crystal  theory  remark  result
P-62m CaAgAs(0001) on Pbcn MgTe2O5(010)  r2SCAN+rVV10  -  work of separation per unit area 1.03 J/m²; shortest interatomic distance across the interface 2.28 Å; interface dipole barrier -1.23 eV
P6322 SrTa4O11(11-20) on R-3m KPrO2(0001)  r2SCAN+rVV10  -  work of separation per unit area 1.07 J/m²; shortest interatomic distance across the interface 1.83 Å; interface dipole barrier 3.03 eV
BaSe (100) [Fm-3m] deposited on ZnTe (110) [F-43m]  r2SCAN+rVV10  -  work of separation per unit area 0.296 J/m²; shortest interatomic distance across the interface 2.47 Å; interface dipole barrier -1.31 eV
InP (111)B [F-43m] deposited on V2MoO8 (010) [Cmm2]  r2SCAN+rVV10  -  work of separation per unit area 0.791 J/m²; shortest interatomic distance across the interface 2.09 Å
P63/mmc VP(10-10) on Fm-3m PbS(110)  r2SCAN+rVV10  this method failed a lab check: work of separation  work of separation per unit area 0.85 J/m²
Os (0001) bonded to LiTaO3 (10−10)  r2SCAN+rVV10  this method failed a lab check: a work of adhesion's change between two substrates  interface separation energy 1.38 J/m²; work of adhesion (limited to the metal's work of cohesion) 1.38 J/m²; Young's contact angle 128 deg
CuZn (110) bonded to NiGe (210)  r2SCAN+rVV10  -  interface separation energy 2.44 J/m²; work of adhesion (limited to the metal's work of cohesion) 2.44 J/m²; Young's contact angle 59 deg; film–substrate separation 1.65 Å
VH2 (111) [Fm-3m] deposited on MoGe2 (100) [Pnma]  r2SCAN+rVV10  -  work of separation per unit area 1.88 J/m²; shortest interatomic distance across the interface 1.89 Å; V_CPD -0.34 eV
KF (100) [Fm-3m] deposited on SrN2O6 (100) [Pa-3]  r2SCAN+rVV10  -  work of separation per unit area 0.171 J/m²; shortest interatomic distance across the interface 2.99 Å; interface dipole barrier 0.0352 eV